Crystal & Space group & Case & Method & Remark & Result & measured \\
\hline
Al₂Te₂Se & Imm2, orthorhombic & evaluated at temperature T = 600 K & r²SCAN+rVV10 & - & lattice thermal conductivity 3.0 W/mK; lattice thermal conductivity κ_pure of isotopically pure material 3.0 W/mK; lattice thermal conductivity κ_L for 100 nm grains 2.2 W/mK; thermal diffusivity α (lattice only) 2.2 mm²/s; volumetric heat capacity at constant volume 1.36 MJ/(m³ K); heat-capacity-weighted anharmonic linewidth-to-frequency ratio in percent 2.1 & - \\
SrAlGeF & P4/nmm, tetragonal & evaluated at temperature T = 300 K & DFT (r2SCAN) & metallic, and in good metals electrons carry most of the heat; the lattice part leaves out scattering by electrons, so may be too high & a-axis phonon thermal conductivity κ_ph 8.1 W/mK; lattice thermal conductivity κ_l in the b direction 8.1 W/mK; lattice thermal conductivity along the c axis 3.4 W/mK & - \\
BiTeSe & C2/m, monoclinic & evaluated at temperature T = 600 K & r²SCAN+rVV10 & - & a-axis phonon thermal conductivity κ_ph 0.56 W/mK; lattice thermal conductivity κ_l in the b direction 1.2 W/mK; lattice thermal conductivity along the c axis 0.62 W/mK & - \\
AlSiS₃ & P-31m, trigonal & evaluated at temperature T = 300 K & r²SCAN+rVV10 & - & lattice thermal conductivity 13 W/mK; lattice thermal conductivity κ_pure of isotopically pure material 13 W/mK; lattice thermal conductivity κ_L for 100 nm grains 7.9 W/mK; thermal diffusivity α (lattice only) 7.3 mm²/s; volumetric heat capacity at constant volume 1.77 MJ/(m³ K); heat-capacity-weighted anharmonic linewidth-to-frequency ratio in percent 1.2 & - \\
SnSiF₆ & C2/c, monoclinic & evaluated at temperature T = 300 K & DFT (r2SCAN) & - & lattice thermal conductivity 1.1 W/mK; lattice thermal conductivity κ_pure of isotopically pure material 1.1 W/mK; lattice thermal conductivity κ_L for 100 nm grains 0.99 W/mK; thermal diffusivity α (lattice only) 0.42 mm²/s; volumetric heat capacity at constant volume 2.53 MJ/(m³ K); heat-capacity-weighted anharmonic linewidth-to-frequency ratio in percent 4.8 & - \\
MgMnGe₂O₆ & C2/c, monoclinic & evaluated at temperature T = 300 K & r²SCAN+U & - & a-axis phonon thermal conductivity κ_ph 6.6 W/mK; lattice thermal conductivity κ_l in the b direction 5.9 W/mK; lattice thermal conductivity along the c axis 9.4 W/mK & - \\
Rb2NaMnF6 & I4/mmm & at 300 K & r²SCAN+U & - & a-axis phonon thermal conductivity κ_ph 1.6 W/mK; lattice thermal conductivity κ_l in the b direction 1.6 W/mK; lattice thermal conductivity along the c axis 1.7 W/mK & - \\
NiIn2GeO6 & R3 & at 300 K & r²SCAN+U & - & lattice thermal conductivity 11 W/mK; lattice thermal conductivity κ_pure of isotopically pure material 11 W/mK; lattice thermal conductivity κ_L for 100 nm grains 5.6 W/mK; thermal diffusivity α (lattice only) 3.7 mm²/s; volumetric heat capacity at constant volume 2.89 MJ/(m³ K); heat-capacity-weighted anharmonic linewidth-to-frequency ratio in percent 1.7 & - \\
MgZnO2 & Pna21 & at 600 K & DFT (r2SCAN) & - & a-axis phonon thermal conductivity κ_ph 11 W/mK; lattice thermal conductivity κ_l in the b direction 10 W/mK; lattice thermal conductivity along the c axis 12 W/mK & - \\
MgGaMoO4 & Imma & at 600 K & r²SCAN+U & - & lattice thermal conductivity 14 W/mK; lattice thermal conductivity κ_pure of isotopically pure material 14 W/mK; lattice thermal conductivity κ_L for 100 nm grains 7.9 W/mK; thermal diffusivity α (lattice only) 3.9 mm²/s; volumetric heat capacity at constant volume 3.48 MJ/(m³ K); heat-capacity-weighted anharmonic linewidth-to-frequency ratio in percent 1.7 & - \\
24R-SiC & R3m & at 300 K & DFT (r2SCAN) & - & a-axis phonon thermal conductivity κ_ph 410 W/mK; lattice thermal conductivity κ_l in the b direction 410 W/mK; lattice thermal conductivity along the c axis 310 W/mK & SiC (4H, P63mc): thermal conductivity 345 W/(m K) (single crystal, along c, 300 K, semi-insulating); SiC (6H, P63mc): thermal conductivity 4.9 W/(cm K) (single crystal, in the basal plane, 300 K, n-type, N impurity 1e17 per cm3, longitudinal heat flow) \\
NbS2Cl2 & C2/m & at 300 K & r²SCAN+rVV10 & - & lattice thermal conductivity 6.8 W/mK; lattice thermal conductivity κ_pure of isotopically pure material 6.9 W/mK; lattice thermal conductivity κ_L for 100 nm grains 4.2 W/mK; thermal diffusivity α (lattice only) 4.0 mm²/s; volumetric heat capacity at constant volume 1.68 MJ/(m³ K); heat-capacity-weighted anharmonic linewidth-to-frequency ratio in percent 0.93 & - \\
aluminum titanium oxide (Al₄TiO₈) & C2/m, monoclinic & evaluated at temperature T = 300 K & DFT (r2SCAN) & - & lattice thermal conductivity 19 W/mK; lattice thermal conductivity κ_pure of isotopically pure material 19 W/mK; lattice thermal conductivity κ_L for 100 nm grains 12 W/mK; thermal diffusivity α (lattice only) 7.0 mm²/s; volumetric heat capacity at constant volume 2.68 MJ/(m³ K); heat-capacity-weighted anharmonic linewidth-to-frequency ratio in percent 1.3 & - \\
cadmium zinc selenide (Cd₄ZnSe₅) & R3m, rhombohedral & evaluated at temperature T = 300 K & r²SCAN+rVV10 & - & a-axis phonon thermal conductivity κ_ph 4.1 W/mK; lattice thermal conductivity κ_l in the b direction 4.1 W/mK; lattice thermal conductivity along the c axis 3.6 W/mK & - \\
Ba7Nb(BO3)6 & R-3 & at 300 K & DFT (r2SCAN) & - & a-axis phonon thermal conductivity κ_ph 0.99 W/mK; lattice thermal conductivity κ_l in the b direction 0.99 W/mK; lattice thermal conductivity along the c axis 1.1 W/mK & - \\
strontium yttrium iron oxide (Sr₃YFeO₆) & R-3c, rhombohedral & evaluated at temperature T = 300 K & r²SCAN+U & - & lattice thermal conductivity 5.3 W/mK; lattice thermal conductivity κ_pure of isotopically pure material 5.4 W/mK; lattice thermal conductivity κ_L for 100 nm grains 4.0 W/mK; thermal diffusivity α (lattice only) 2.2 mm²/s; volumetric heat capacity at constant volume 2.45 MJ/(m³ K); heat-capacity-weighted anharmonic linewidth-to-frequency ratio in percent 2.6 & - \\
MgVSi₂O₆ & C2/c, monoclinic & evaluated at temperature T = 600 K & r²SCAN+U & - & a-axis phonon thermal conductivity κ_ph 4.2 W/mK; lattice thermal conductivity κ_l in the b direction 3.8 W/mK; lattice thermal conductivity along the c axis 6.4 W/mK & - \\
barium strontium gallium oxide (BaSrGa₄O₈) & Imm2, orthorhombic & evaluated at temperature T = 600 K & DFT (r2SCAN) & - & lattice thermal conductivity 1.3 W/mK; lattice thermal conductivity κ_pure of isotopically pure material 1.3 W/mK; lattice thermal conductivity κ_L for 100 nm grains 1.2 W/mK; thermal diffusivity α (lattice only) 0.51 mm²/s; volumetric heat capacity at constant volume 2.62 MJ/(m³ K); heat-capacity-weighted anharmonic linewidth-to-frequency ratio in percent 6.7 & - \\
A-type praseodymium sesquioxide & - & evaluated at temperature T = 600 K & DFT (r2SCAN) & - & a-axis phonon thermal conductivity κ_ph 2.6 W/mK; lattice thermal conductivity κ_l in the b direction 2.6 W/mK; lattice thermal conductivity along the c axis 2.5 W/mK & - \\
BaBiO₂Cl & Cmcm, orthorhombic & evaluated at temperature T = 600 K & DFT (r2SCAN) & - & a-axis phonon thermal conductivity κ_ph 1.7 W/mK; lattice thermal conductivity κ_l in the b direction 0.62 W/mK; lattice thermal conductivity along the c axis 3.1 W/mK & - \\
Sm₃(BO₃)S₃ & P-1, triclinic & evaluated at temperature T = 300 K & DFT (r2SCAN) & - & lattice thermal conductivity 3.2 W/mK; lattice thermal conductivity κ_pure of isotopically pure material 3.3 W/mK; lattice thermal conductivity κ_L for 100 nm grains 2.1 W/mK; thermal diffusivity α (lattice only) 1.7 mm²/s; volumetric heat capacity at constant volume 1.89 MJ/(m³ K); heat-capacity-weighted anharmonic linewidth-to-frequency ratio in percent 2.2 & - \\
strontium scandium iridium oxide (SrScIrO₆) & P312, trigonal & evaluated at temperature T = 300 K & DFT (r2SCAN) & metallic, and in good metals electrons carry most of the heat; the lattice part leaves out scattering by electrons, so may be too high & lattice thermal conductivity 3.1 W/mK; lattice thermal conductivity κ_pure of isotopically pure material 3.1 W/mK; lattice thermal conductivity κ_L for 100 nm grains 2.3 W/mK; thermal diffusivity α (lattice only) 1.4 mm²/s; volumetric heat capacity at constant volume 2.26 MJ/(m³ K); heat-capacity-weighted anharmonic linewidth-to-frequency ratio in percent 2.3 & - \\
Cu₃VTe₃S & R3m, rhombohedral & evaluated at temperature T = 300 K & DFT (r2SCAN) & - & lattice thermal conductivity 6.6 W/mK; lattice thermal conductivity κ_pure of isotopically pure material 6.7 W/mK; lattice thermal conductivity κ_L for 100 nm grains 3.2 W/mK; thermal diffusivity α (lattice only) 4.1 mm²/s; volumetric heat capacity at constant volume 1.60 MJ/(m³ K); heat-capacity-weighted anharmonic linewidth-to-frequency ratio in percent 1.2 & - \\
Pa2N3Cl & C2/m & at 300 K & r²SCAN+rVV10 & - & a-axis phonon thermal conductivity κ_ph 1.4 W/mK; lattice thermal conductivity κ_l in the b direction 9.1 W/mK; lattice thermal conductivity along the c axis 7.8 W/mK & - \\